DFT results

Calculations on PuRu3B2 (space group P6/mmm) with MACE-MPA-0 (machine-learned potential) yield a volume of the unit cell (Z = 1) of 80.33 Å³.
Calculations on GeAsS (space group C2/m) with r2SCAN+D4 yield a volume of the unit cell of 291.2 Å³, a number of atoms in the cell of 12 and a volume per atom of 24.27 Å³.